Simulation summary

compound	symmetry	method	remark	result
Au2 Ga1 Pd1	P4/mmm, #123	DFT (r2SCAN)	-	volume 16.2 Å³/atom
cubic TiN(100)/rhombohedral Ba$_2$PCl(10$\bar{1}$4) junction	-	r²SCAN+rVV10	-	shortest distance across 2.75 Å; interface dipole 0.608 eV
Bi1 Cu2 Li1 O4	P4/nmm, #129	DFT (r2SCAN)	-	energy above hull 8 meV/atom; cohesive energy 4.06 eV/atom; density 6.78 g/cm³; formation energy with spin-orbit coupling -1.134 eV/atom
amorphous B–N (50 at.% B and 50 at.% N, mass density 2.735 g cm⁻³)	-	r²SCAN+rVV10	a learned potential made the glass	electronic dielectric constant 4.59; static dielectric constant 7.55